DFT results

According to DFT-r2SCAN, Gd2CuMnO6 (space group P21/c, No. 14) has a maximum local moment m_max of 6.86 Bohr magnetons and a μ_0M_s of 0.00 T.